Simulation summary

At the r2SCAN+rVV10 level, C20H13Cl2N3 [P-1] shows a unit cell volume of 791.9 Å³ and a number of formula units Z of 2.

According to SG4, Sn3PbTe2Se2 [#65] has a unit cell volume (16 atoms) of 464.7 Å³.

At the r2SCAN+U level, Fe2BiCsO5 [#13] shows a unit cell volume of 284.2 Å³, a number of formula units Z of 2 and a volume per atom of 15.79 Å³.

At the DFT-r2SCAN level, SrTiPt2Sn [I-4m2] shows a unit cell volume of 215.6 Å³ and a number of atoms in the cell of 10.

According to PET-MAD-S 1.6 (machine-learned potential), zinc-blende SiGe [F-43m] has a unit cell volume of 171.3 Å³, a number of atoms in the cell of 8 and a volume per atom of 21.41 Å³.

According to DFT-r2SCAN, NaCa2In [Fm-3m] has a unit cell volume of 491.2 Å³ and a number of atoms in the cell of 16.

According to DFT-HSE06, CuScS2 [P3m1] has a unit cell volume (4 atoms) of 73.64 Å³.

At the PET-OMat-S (machine-learned potential) level, MoWTa4 [#38] shows a unit cell volume of 208.8 Å³ and a number of formula units Z of 2.

At the r2SCAN+rVV10 level, InCuTe2 [#31] shows a unit cell volume (8 atoms) of 239.3 Å³ and a volume per atom of 29.91 Å³.

At the DFT-PBEsol level, Mo3WNb2 [#65] shows a unit cell volume of 384.4 Å³ and a number of formula units Z of 4.

At the DFT-r2SCAN level, YSrO [#12] shows a unit cell volume (24 atoms) of 792.5 Å³.

At the DFT-r2SCAN level, Rh2Os3Ni3Ta4 [#6] shows a unit cell volume of 170.6 Å³, a number of formula units Z of 1 and a volume per atom of 14.22 Å³.